DFT results

hybrid DFT (HSE06) predicts that Rb2NbF6(10-10) surface [P-3m1, no. 164] (RbF-terminated, with 2 F beneath, from the bulk band edges) has a surface IP of 3.44 eV.
r2SCAN+rVV10 gives C12H12BN8O4PbRe [P-1, no. 2] an elastic tensor component C24 of -1.4 GPa, an elastic tensor component C25 of 1.7 GPa, an elastic tensor component C26 of 1.0 GPa, an elastic tensor component C34 of 1.4 GPa, an elastic tensor component C35 of 4.7 GPa and an elastic tensor component C36 of 1.3 GPa.
DFT (r2SCAN) predicts that Sc6InGa2S3 [C2/m] has a formation energy per atom of -1.35 eV atom⁻¹.
DFT (r2SCAN) gives ZrTaSi [Pnma] an electric field gradient (EFG) Vzz at zirconium nuclei of 1.61 ×10²¹ V/m², an asymmetry parameter η of the Zr EFG tensor of 0.10, a magnitude of CQ(Zr) of 6.85 MHz, a highest pure quadrupole resonance frequency of zirconium of 2.05 MHz, an electric field gradient (EFG) Vzz at tantalum nuclei of -9.09 ×10²¹ V/m² and an asymmetry parameter η of the Ta EFG tensor of 0.54.